monoclinic Cu$_3$AsSe$_3$S (010) (space group Cm, #8)
functional: r2SCAN meta-GGA
remark: on (010), next to Se
E$_{ads}$(dissociated CH$_4$, adjacent fragments, r2SCAN): 0.50 eV